Calculated properties

Within optB86b-vdW, K2PbI2F2 (space group I4/mmm) is found to have a cell volume V (14 atoms) of 424.9 Å³.

Within PBE+U, Li5MnCo4O10 (space group C2/m) is found to have a cell volume V (40 atoms) of 336.8 Å³.

Within r²SCAN, AgRhY4 (space group F-43m) is found to have a cell volume V (Z = 16) of 2459 Å³.

wurtzite aluminum antimonide (space group P63mc) was studied in PBEsol, where its cell volume V equals 117.3 Å³ and its number of formula units Z equals 2.